First-principles data

RuIr2ZnGa2Ge2 (space group Pnna) | HSE06 | theoretical electronic band gap 0.1 eV
CsKHgS2 (space group Cmme) | HSE06 | theoretical electronic band gap 3.2 eV
Rb10Se4S (space group I4/m) | HSE06 | theoretical electronic band gap 2.8 eV
TaNbN (space group P4/nmm) | BLYP | theoretical electronic band gap 0.0 eV
As2SO6 (space group P21212) | HSE06 | theoretical electronic band gap 5.8 eV
SrAl2Ge2O8 (space group P-3) | HSE06 | theoretical electronic band gap 5.7 eV
chalcopyrite CdSnP2 (space group I-42d), on the r2SCAN+rVV10 structure | G₀W₀@r²SCAN | theoretical electronic band gap 1.2 eV; vs experiment: band gap 1.17 eV (chalcopyrite, 298 K, direct)
Zn3Al2Se6 (space group R3) | HSE06 | theoretical electronic band gap 2.8 eV
KNaAuSb (space group Amm2) | HSE06 | theoretical electronic band gap 0.9 eV
PtS2Cl6 (space group P-1), under an applied pressure of 8 GPa | HSE06+D3(BJ) | theoretical electronic band gap 2.9 eV
Mg2SnZnO4 (space group P2/m), under an applied pressure of 4 GPa | HSE06 | theoretical electronic band gap 1.1 eV
Fe3Se8 (space group R-3) | r²SCAN+rVV10 | theoretical electronic band gap 0.1 eV
NiRhO2 (space group R-3m) | HSE06 | theoretical electronic band gap 0.0 eV
Nd2NiMnO6 (space group P21/c) | HSE06 (remark: 4f levels left out) | theoretical electronic band gap 2.9 eV
Na2PaBr6 (space group P-31c) | HSE06 | theoretical electronic band gap 3.4 eV
La6IrO12 (space group R-3), +2.4% uniaxial strain along [0001], other dimensions held | AM05 | theoretical electronic band gap 0.5 eV
Pd4In3 (space group R-3) | r2SCAN | theoretical electronic band gap 0.0 eV
C18H10Cl2As2 (space group P21/c) | DD-r²SCANH | theoretical electronic band gap 4.5 eV
Cs6HCl3F2 (space group C2/m) | r²SCAN+rVV10 | theoretical electronic band gap 3.8 eV
Fe3CoPd2 (space group C2/m) | AM05+SOC | theoretical electronic band gap 0.0 eV
CaRh2O4 (space group Fd-3m) | HSE06 | theoretical electronic band gap 3.1 eV
RhSeSO8 (space group Cm) | vdW-DF-C09 | theoretical electronic band gap 0.0 eV
Mg2Hf2Zr (space group I4/mmm) | HSE06 | theoretical electronic band gap 0.0 eV
CuAg (space group Pmma) | HSE06 | theoretical electronic band gap 0.0 eV